| Compound | Theory | Remark | Result |
|---|---|---|---|
| bilayer Mn3Te4 | r²SCAN+rVV10 | - | normal traction–separation stiffness 60.4 GPa/nm; interlayer shear stiffness 13.6 GPa/nm; van der Waals gap (nucleus to nucleus) 2.765 Å |
| bilayer LaOI | r²SCAN+rVV10 | this method failed a lab check: normal stiffness | normal traction–separation stiffness 29.6 GPa/nm |